Calculated properties

Q: What does r2SCAN+rVV10 give for P4/mbm Nb3Si2(110) on F-43m GaP(110)?
A: The minimum distance across the interface d_min is 2.23 Å and the dipole-induced potential shift at the interface is -0.08 eV.

Task: estimate the r2SCAN+rVV10 result for CaPdF₆(011̄2) (R3̄) with a ZrB₂(112̄0) (P6/mmm) overlayer.
Answer: minimum distance across the interface d_min 1.46 Å and dipole-induced potential shift at the interface -2.50 eV

Task: estimate the r2SCAN+rVV10 result for NaInSe₂(011̄2) (R3̄m) with a NbPd₃(101) (I4/mmm) overlayer.
Answer: minimum distance across the interface d_min 2.55 Å and dipole-induced potential shift at the interface -0.663 eV

Task: estimate the r2SCAN+rVV10 result for CaMg₂N₂(0001) (P3̄m1) with a TiAlN₂(001) (P4/mmm) [rock salt (100)] overlayer.
Answer: minimum distance across the interface d_min 2.03 Å and dipole-induced potential shift at the interface 1.84 eV

Q: What does r2SCAN+rVV10 give for I41md NbAs(001) on P63/mmc Co(10-10)?
A: The minimum distance across the interface d_min is 2.45 Å.

Q: What does r2SCAN+rVV10 give for Fe(110) (Im3̄m) with a NbAs(001) (I4₁md) overlayer?
A: The minimum distance across the interface d_min is 2.56 Å.

Q: What does r2SCAN+rVV10 give for Cmce Ga(001) on P42/nmc ZrO2(001), fit 3?
A: The minimum distance across the interface d_min is 2.03 Å and the dipole-induced potential shift at the interface is 0.0830 eV.

Task: estimate the r2SCAN+rVV10 result for La₂Zr₂O₇(110) (Fd3̄m) with a TiSi₂(021) (Cmcm) overlayer.
Answer: minimum distance across the interface d_min 1.68 Å and dipole-induced potential shift at the interface 2.15 eV

Q: What does r2SCAN+rVV10 give for LaOS(201) (Cmce) with a RuAl(100) (Pm3̄m) overlayer?
A: The minimum distance across the interface d_min is 2.06 Å and the dipole-induced potential shift at the interface is 1.60 eV.

Task: estimate the r2SCAN+rVV10 result for Y₂SiO₅(111̄) (C2/c) with a TiAl₃(101) (I4/mmm) overlayer.
Answer: minimum distance across the interface d_min 1.77 Å and dipole-induced potential shift at the interface 1.91 eV

Task: estimate the r2SCAN+rVV10 result for RbDyO₂(0001) (R3̄m) with a W₂C(101) (Pbcn) overlayer.
Answer: minimum distance across the interface d_min 3.52 Å and dipole-induced potential shift at the interface 3.04 eV

Task: estimate the r2SCAN+rVV10 result for Im-3m Mo(110) on Pnma SrZnO2(100).
Answer: minimum distance across the interface d_min 1.80 Å and dipole-induced potential shift at the interface 1.67 eV